Calculations on Ru2Ni3 (C2/m, monoclinic) with r2SCAN yield a net magnetization of 0.49 μ_B/atom.
With r2SCAN+U, we obtain for MgTi2O4 (P1) a shear modulus of 57.0 GPa, a tensile modulus of 153 GPa, a Poisson's ratio ν of 0.35, a density of 3.91 g/cm³, a K of 166 GPa and an elastic anisotropy index Aᵁ of 1.1. In the lab, MgTi2O4 (spinel, Fd-3m) shows a density of 4.05 g/cm³ (pycnometry).
With r2SCAN, we obtain for HgZn6BeTe8 (P-42m, tetragonal) a ΔHf of -0.50 eV atom⁻¹.
With r2SCAN+rVV10, we obtain for Sr2Ca3Bi4 (P2_1/c, monoclinic) a ΔHf of -1.08 eV atom⁻¹.
With r2SCAN, we obtain for the (100) surface of Ti2Ni (Fd-3m, cubic) (Ti-terminated, with 4 Ti beneath and, on the other side, terminated by 2 Ni, with 2 Ti beneath) an average surface energy of the two slab faces of 2.28 J/m² and a mean surface stress (fxx + fyy)/2 (tension positive) of 1.2 N/m.
With r2SCAN, we obtain for MgCN2 (P6_3/mmc, hexagonal) a lattice constant a of 3.254 angstrom, a unit-cell edge length c of 9.422 angstrom, a density of 2.473 g/cm³, an average nearest-neighbor distance of 1.467 angstrom, a shortest C–neighbor distance in the first coordination shell of 1.226 angstrom and a first-shell C bond distance (max.) of 1.226 angstrom.
With r2SCAN, we obtain for the (001) surface of MgGa2SiAs4 (I-42m, tetragonal) an E_surf of 0.86 J/m².
Calculations on BaCaAsI (R3m) with r2SCAN+rVV10 yield an I-site Vzz of 0.49 ×10²¹ V/m², an electric field gradient asymmetry η at the iodine nucleus of 0.00, an absolute value of the nuclear quadrupole coupling constant of iodine of 8.10 MHz and a maximum iodine nuclear quadrupole resonance (NQR) frequency of 2.43 MHz.
Calculations on Y2Si3Ge3 (C2/m) (2 + 2 superlattice) with PBEsol yield a DOS within ~0.4 eV of EF of 0.342 states/eV per atom.
With r2SCAN, we obtain for Mn2SbAs (P-6m2) (remark: metallic, and in good metals electrons carry most of the heat) a bulk modulus divided by modulus of rigidity of 1.70, a longitudinal sound velocity vL of 3.98 km s⁻¹, a transverse elastic wave velocity vt of 2.28 km s⁻¹, an average acoustic velocity of 2.54 km s⁻¹, a Debye temperature (ΘD) of 280 K and a κ_min of 0.65 W m-1 K-1.
With r2SCAN, we obtain for SrBiGaO5 (C2/c, monoclinic) a frequency of the strongest IR mode of 620 1/cm, a highest infrared intensity among the vibrational modes of 996 km/mol, a total infrared intensity of 5353 km/mol and an ωLO,max of 722 1/cm.
Calculations on Ce2In (P6_3/mmc, hexagonal) with r2SCAN yield a minimum Ce–In interatomic distance of 3.22 angstrom and a Ce–Ce nearest-neighbor distance of 3.38 angstrom.